Calculated properties

## amorphous Si59Sr35Al6 oxide
DFT-r2SCAN results
remark: a learned potential made the glass
formation energy: -3.088 eV per atom

## As1 O4 Sb1 (space group P2$_{1}$/c)
DFT-HSE06 results
computed VBM–CBM gap: 4.23 eV

## Ta1 Te3 (space group Cmcm)
r2SCAN+rVV10 results
net spin moment: 0.00 Bohr magnetons per atom

## 3R-niobium disulfide
vdW-DF-cx results
sliding barrier ΔE$_{slide}$: 1.54 meV Å⁻²
barrier height for layer gliding (at the higher-barrier gap where there are two): 1.54 meV Å⁻²

## ZnBe2Te3 (space group P63mc), (11-21) surface
DFT-r2SCAN results
surface energy: 0.44 J/m^2

## Sr8Bi4OF2 (space group I4/mmm), Ge substituting for Bi (14-fold site), 1 in 8
DFT-r2SCAN results
remark: doubtful: the moment doesn't fit the electron count, so bands are partly filled on this k-mesh
M$_{tot}$ per cell: 0.550 Bohr magnetons
max. atomic spin moment m$_{s}$: 0.200 Bohr magnetons

## Ag2 Ba1 Cu2 Eu1 Ge4 (space group C222), under uniaxial strain of +2% in the [001] direction
DFT-HSE06 results
computed VBM–CBM gap: 0.00 eV

## damiaoite (PtIn$_{2}$)
optB88-vdW results
electronic density of states near the Fermi level (within about 0.4 eV): 0.387 states/eV per atom

## vacancy-ordered double perovskite rubidium hexabromotellurate (space group Fm-3m), p-type carriers
r2SCAN + SOC results
Seebeck coefficient at 600 K and a carrier concentration of 1e+18 cm⁻³: 735 uV/K
Seebeck coefficient at 600 K and a carrier concentration of 1e+19 cm⁻³: 537 uV/K
Seebeck coefficient at 600 K and a carrier concentration of 1e+20 cm⁻³: 338 uV/K
Seebeck coefficient at 600 K and a carrier concentration of 1e+21 cm⁻³: 132 uV/K

## Bi1 O6 V1 Zn2 (space group P-1)
DFT-r2SCAN results
n-type DOS effective mass: 7.5 m_0
N$_{c}$ at room temperature: 5.2e+20 cm⁻³
energy offset of the second conduction band from the first: 0.01 eV
m$_{h}$: 4.3 m_0
hole density-of-states effective mass: 5.7 m_0
N$_{V}$ (300 K): 3.4e+20 cm⁻³

## Ca1 Cs2 Te2 (space group Ibam)
DFT-r2SCAN results
effective mass of electrons: 0.31 m_0

## Sr16V12O39 (space group P1)
r2SCAN+U results
n-type DOS effective mass: 0.99 m_0
N$_{c}$ at room temperature: 2.5e+19 cm⁻³
CB1–CB2 separation within the CBM spin channel: 0.36 eV
energy offset to the CBM of the other spin channel: 0.32 eV
m$_{h}$: 2.3 m_0
hole density-of-states effective mass: 5.1 m_0